First-principles data

r2SCAN gives Mo₄Cs₅AsO₁₆ [P-1] a unit cell volume of 1068 Å³ and a number of atoms in the cell of 52.
PBEsol predicts that Ni₄SiB [P-6] has a unit cell volume of 173.7 Å³ and a number of formula units Z of 3.
r2SCAN predicts that Co₄YLu [Immm] has a unit cell volume of 204.7 Å³, a number of formula units Z of 2 and a volume per atom of 17.06 Å³.
SevenNet-0 (machine-learned potential) predicts that Al6N5As [P3m1] (remark: doubtful: it relaxed to a cell whose proportions differ from the given one's by over 8%) has a unit cell volume (Z = 1) of 144.5 Å³.
SevenNet-0 (machine-learned potential) predicts that ordered LaZn₂In₀.₅Ga₀.₅ [Pmm2] has a unit cell volume (8 atoms) of 172.7 Å³.
PBEsol predicts that In₃Al₂ScN₆ [C2/m] has a unit cell volume (Z = 2) of 261.9 Å³.
PBE predicts that Cs₂SeBr₃I₃ [R3m] has a unit cell volume (hexagonal axes) of 1154 Å³ and a number of atoms in the cell of 27.
PBE gives Nb₂ZrTi₃N₆ [P3m1] a unit cell volume of 125.2 Å³, a number of formula units Z of 1 and a volume per atom of 10.43 Å³.